Calculated properties

Compound  Symmetry  Case  Theory  Remark  Result
triclinic CsBiSn2Br8 (cesium bismuth tin bromide)  P-1  -  r²SCAN+rVV10  -  ⟨q_Bader⟩(Cs) 0.86 e; ⟨q_Bader⟩(Bi) 1.53 e; ⟨q_Bader⟩(Sn) 1.18 e; ⟨q_Bader⟩(Br) -0.59 e
monoclinic K2TlSnBr6 (potassium thallium tin bromide)  P2_1/c  -  r²SCAN+rVV10  -  calculated Eg 0.00 eV
hexagonal MgYAl intermetallic  P6_3/mmc  (10-10) face, 4.4 Å film  HSEsol  -  mean density of states in a window of roughly ±0.2 eV centred on EF 0.778 states/eV per atom
rhombohedral Zn3Ga2Se6 (zinc gallium selenide)  R3  -  r²SCAN  -  ρ_calc 5.10 g/cm^3; ΔE vs. competing phases 23 meV atom⁻¹; crystal binding energy relative to isolated atoms 3.07 eV atom⁻¹
Y2Sc2Ga2O  I4/mmm  -  r²SCAN  without scattering by electrons; metallic, and in good metals electrons carry most of the heat; the lattice part leaves out scattering by electrons, so may be too high  lattice contribution to the thermal conductivity along a at 300 K (Boltzmann transport, r2SCAN functional) 10.76 W/(m·K); lattice thermal conductivity along the b axis at 300 K (BTE, r2SCAN) 10.76 W/(m·K); c-axis lattice thermal conductivity at 300 K from the Boltzmann transport equation with r2SCAN 3.91 W/(m·K); κL (avg., isotopically pure, 300 K, r2SCAN-BTE) 8.54 W/(m·K); lattice contribution to the thermal conductivity at 300 K, maximized over direction (Boltzmann equation, r2SCAN functional) 10.76 W/(m·K)
rhombohedral Lu2RuNi3 intermetallic  R-3m  -  PET-OMat-S (machine-learned potential)  -  arithmetic mean of the Voigt and Reuss shear moduli 53.27 GPa; Young's modulus E in the Hill approximation 141.8 GPa; C11 214.3 GPa; C12 100.1 GPa; C13 99.26 GPa; C33 230.5 GPa
Na2PbTeO6  Pnn2  -  r²SCAN  -  E_hull 0.0 meV atom⁻¹; crystal binding energy relative to isolated atoms 3.83 eV atom⁻¹; ρ_calc 6.02 g/cm^3; formation energy E_f calculated with spin–orbit coupling (SOC) -1.365 eV atom⁻¹
monoclinic Na2C3O2  C2/c  -  HSE  -  calculated Eg 5.09 eV
lanthanum oxyfluoride (101)/hexaindium heptasulfide (101) heterojunction  -  -  r²SCAN+rVV10 with HSE06 band edges  -  VBO (LaOF relative to In6S7) -2.72 eV; CBO (LaOF relative to In6S7) 2.97 eV
monoclinic In2Te2S  C2/m  -  HSE  -  optical dielectric constant 6.38; index of refraction (n) 2.53; optical anisotropy Δn 0.286; normal-incidence reflectance below the band gap 0.187; electronic dipole polarizability 26.6 Å³ per formula unit
BaLa gate on a-SiO2  -  -  r²SCAN  a learned potential made the glass  EWF 2.68 eV; vacuum work function of the separated metal slab 2.31 eV
trigonal LiZrSe2 (lithium zirconium selenide)  P-3m1  -1.5% uniaxial strain along [0001]  GGA-PBEsol  without LO-TO splitting  highest optical phonon frequency at Γ 346 cm⁻¹
cubic perovskite KZnF3  -  -  r²SCAN+rVV10  -  energy of cohesion 3.93 eV atom⁻¹
rhombohedral MgS (magnesium sulfide)  R3m  -  r²SCAN  signs depend on the cell's orientation  r33 Pockels coefficient -0.92 pm/V; r13 Pockels coefficient 0.25 pm/V; r51 Pockels coefficient 0.21 pm/V; r22 Pockels coefficient 0.11 pm/V
monoclinic BeCu2GeSe2S2  C2  -  SOGGA  -  mean atomic volume 18.1 Å^3/atom
tetragonal HfZrTa2Si2 (hafnium zirconium tantalum silicide)  I4mm  -  GGA-PBEsol  -  mean density of states in a window of roughly ±0.2 eV centred on EF 0.461 states/eV per atom; arithmetic mean of the Voigt and Reuss shear moduli 67.37 GPa; Young's modulus E in the Hill approximation 178.4 GPa; C11 214.7 GPa; C12 192.7 GPa; C13 88.59 GPa